PBEsol predicts that Au₂AgCsSe₂ (C2/m, No. 12) has a lowest optical phonon at the zone centre (negative if imaginary) of 38.14 cm⁻¹, a mean electronic relative permittivity of 6.196 and a long-wavelength refractive index (mean over directions) of 2.489.

r2SCAN predicts that PdRh₅ (P4/mmm, No. 123) has a resistivity times mean free path along worst axis of 5.18 ×10⁻¹⁶ Ω m².

r²SCAN+rVV10 gives trigonal Ta₂C(10-10) on an orthorhombic AuSn₄(001) substrate a work of separation of 3.03 J/m², a shortest distance across of 2.36 Å and a contact potential of -0.43 eV.

r2SCAN gives Ag2GaAl6 (Immm) a states at the Fermi level per eV per atom of its element (Ag 4d) of 0.087, a states at the Fermi level per eV per atom of its element (Ga 4s) of 0.24, a states at the Fermi level per eV per atom of its element (Ga 4p) of 0.17 and a states at the Fermi level per eV per atom of its element (Al 3p) of 0.27.

r2SCAN predicts that In₃Ni₂Ba₂ (C2/m, No. 12) has an elastic constant (C11) of 73.5 GPa, an elastic constant (C12) of 33.8 GPa, an elastic constant (C13) of 26.0 GPa, an elastic constant (C22) of 83.8 GPa, an elastic constant (C23) of 49.5 GPa and an elastic constant (C33) of 75.2 GPa.

r2SCAN predicts that BeOsSi (I4mm, No. 107) has a hole mass (in the ab plane) of 0.47 m_e and a hole mass (along c) of 0.18 m_e.

r2SCAN gives the (100) PtRuCoNb surface (Pmmm, No. 47) (top layer CoRu, then NbPt and, on the other side, top layer NbPt, then CoRu) a mean surface energy of 2.76 J/m² and a mean tensile surface stress averaged over directions of 2.8 N/m.

r²SCANh predicts that Sn3GeO5 (Cc) (no spin) has a volume of 16.8 Å³ per atom.

r²SCAN+rVV10 predicts that Sc₂AcTl₃Te₆ (C2/m, No. 12) has a formation energy of -1.14 eV per atom.

r2SCAN predicts that yavapaiite-type BaZrP₂O₈ has a mean electron effective mass of 2.40 electron masses.

r2SCAN predicts that Zn₂Ag₅Mg₅ (R-3m, No. 166) has a shear modulus of 25.5 GPa, a Young's modulus of 68.3 GPa, a Poisson ratio of 0.34, a density of 6.05 g/cm³, a hydrostatic bulk modulus of 70.2 GPa and a universal anisotropy index of 1.9.

PET-OMAD-S (machine-learned potential) predicts that CdTa₃ (Cmmm, No. 65) has a formation energy of 0.08 eV per atom.